Simulation summary

compound & space group & system & functional & remark & ω_max(Γ) [cm^-1] \\
\hline
Zr2FeNiSb2 & I-42d & - & r²SCAN & without LO-TO splitting & 266 \\
AlBiSe & P21/m & +2.4% uniaxial strain along [010] & r2SCAN+D3(BJ) & without LO-TO splitting & 388 \\
SrLaAg₂As₂ & P-3m1, #164 & on the lattice of SrLaAg2Sb2 & r²SCAN & without LO-TO splitting & 129 \\
Sr₅(BO₃)₃Cl & C222₁, #20 & - & r²SCAN & without LO-TO splitting & 1305 \\